Simulation summary

- TiP-type zirconium monoarsenide: r²SCAN+rVV10 solar absorptance αs (flat surface) 46 %, quasi-static Q_LSPR (−ε1/ε2) at 633 nm 0.17, reflectivity at 633 nm 54 %
- TiYGe (P4/nmm): DFT-r2SCAN solar absorptance αs (flat surface) 53 %, quasi-static Q_LSPR (−ε1/ε2) at 555 nm 0.00, reflectivity at 555 nm 47 %, daylight transmittance at a film thickness of 10 nm 26 %, reflectance contrast between polarisations at 555 nm 5 points